Calculated properties

Measurements on RuSi (phase not stated) find a formation enthalpy of -67 kJ/mol (298 K). At the DFT-LDA level, ruthenium monosilicide (No. 62) shows an E_form of -0.6 eV atom⁻¹.

According to r2SCAN+rVV10, NiCoMnSe₃ (No. 11) has a largest sphere-integrated spin magnetic moment of 3.68 Bohr magnetons.